DFT results

Ag<sub>3</sub>ScY<sub>2</sub>O<sub>6</sub> in C2/m by MACE-MPA-0 (machine-learned potential) → cell volume (Z = 2) 387.9 Å³